- Ca6TiO8 [No. 225]: DD-r2SCANH DD-r²SCANH direct–fundamental gap difference E_g,dir − E_g 0.00 eV
- orthorhombic ZnSiN2 [Pna21]: DD-r2SCANH with spin-orbit coupling DD-r²SCANH direct–fundamental gap difference E_g,dir − E_g 0.31 eV
- Ba6HfO8 [No. 225]: DD-r2SCANH with spin-orbit coupling DD-r²SCANH direct–fundamental gap difference E_g,dir − E_g 0.00 eV
- Zn2In2S5 [P63mc]: DD-r2SCANH with spin-orbit coupling DD-r²SCANH direct–fundamental gap difference E_g,dir − E_g 0.00 eV
- BiNbO4 [No. 44]: DD-r2SCANH with spin-orbit coupling DD-r²SCANH direct–fundamental gap difference E_g,dir − E_g 0.44 eV
- CuAlTe2 [I-42d]: DD-r2SCANH with spin-orbit coupling DD-r²SCANH direct–fundamental gap difference E_g,dir − E_g 0.00 eV